Simulation summary

C9H9ClN4O (#2) was studied in r²SCAN+rVV10, where its n(N 2p) per atom summed over filled states equals 3.4, its centroid of the occupied N 2p PDOS (E_VBM = 0) equals -5.45 eV, its n(Cl 3p) per atom summed over filled states equals 5.1 and its centroid of the occupied Cl 3p PDOS (E_VBM = 0) equals -3.28 eV.